Simulation summary

Nb₅Cr₄Mn intermetallic (P4/mmm, No. 123) was studied in r2SCAN, where its magnetic transition temperature (MFA) equals 598 K and its Weiss temperature equals 584 K.